Computed values

Cs4PtAu2 (space group No. 62)
functional: DFT-r2SCAN
magnetic moment per formula unit: 0.00 μB

LaSn2 (space group No. 65)
functional: DFT-PBE
magnetic moment per formula unit: 0.00 μB

LiMn2BO4 (space group I-42m)
functional: DFT-r2SCAN
total magnetic moment per formula unit: 0.00 μB

TlScS2 (space group P63/mmc)
functional: r2SCAN+rVV10
net moment: 0.00 μB/formula unit

Tl2YCuCl6 (space group No. 146)
functional: r2SCAN+rVV10
magnetic moment: 0.00 μB/formula unit

NiPt (space group No. 2)
functional: DFT-r2SCAN
net moment: 1.25 μB/formula unit

Y3Fe3Bi (space group P63/m)
functional: DFT-r2SCAN
magnetic moment per formula unit: 6.06 μB

Ba4ScCrMo2O12 (space group R-3m)
functional: DFT-r2SCAN
total magnetic moment per formula unit: 1.0 μB

CoAl3 (space group No. 63)
functional: DFT-r2SCAN
magnetic moment per formula unit: 0.00 μB

Hf5Mn4Ru (space group No. 123)
functional: DFT-PBEsol
remark: doubtful; another spin order may be lower
magnetic moment: 1.23 μB per formula unit

YLuCu4O8 (space group No. 82)
functional: DFT-r2SCAN
remark: another spin order may be lower
magnetic moment: 2.00 μB per formula unit

Sr3RhBi (space group No. 12)
functional: r2SCAN+rVV10
net moment per formula unit: 0.00 μB

La3Ni3Ga (space group No. 63)
functional: DFT-r2SCAN
magnetic moment per formula unit: 0.00 μB

Rb2Y2Al2OS6 (space group No. 162)
functional: DFT-r2SCAN
total spin moment per formula unit: 0.00 μB

BaTi3O6 (space group P4/mmm)
functional: DFT-PBE
remark: another spin order may be lower
total magnetization per formula unit: 1.74 Bohr magnetons

ScIn2S4 (space group No. 1)
functional: r2SCAN+rVV10
net magnetic moment: 0.00 μB per formula unit

La3ThPSe5 (space group Pmn21)
functional: r2SCAN+rVV10
total magnetization per formula unit: 0.00 Bohr magnetons

ErNiSn (space group Pnma)
functional: DFT-r2SCAN
remark: 4f moments left out
net moment per formula unit: 0.00 μB

Hf4Ir4Co2Ni2Al3Ga (space group No. 42)
functional: DFT-PBEsol
remark: another spin order may be lower
net moment per formula unit: 2.19 μB

RuAl2Si (space group No. 166)
functional: DFT-r2SCAN
net moment per formula unit: 0.00 μB

MnFe2S4 (space group No. 12)
functional: DFT-r2SCAN
remark: doubtful: it relaxed to a cell whose proportions differ from the given one's by over 8%; another spin order may be lower
total spin moment per formula unit: 7.03 μB

HfZr5FeNi (space group No. 42)
functional: DFT-PBEsol
total spin moment: 0.29 μB per formula unit

TiAgIn (space group No. 12)
functional: DFT-HSE06
remark: another spin order may be lower
net magnetisation: 1.19 μB per formula unit

Ti5In2Bi (space group No. 139)
functional: DFT-r2SCAN
total magnetic moment per formula unit: 0.00 μB